Calculations on ZnNi2O4 in I41/a with r²SCAN+U yield a shear modulus of 69.2 GPa, a Young's modulus of 185 GPa, a transverse contraction ratio of 0.34, a crystal density of 5.95 g/cc, a modulus of hydrostatic compression of 190 GPa and an elastic anisotropy (universal index) of 0.76.